Simulation summary

Task: estimate the r2SCAN meta-GGA result for B1 Ir2 Sc2 in Pnma, No. 62.
Answer: volume of the unit cell 598.8 Å³, number of atoms in the cell 40 and volume per atom 14.97 Å³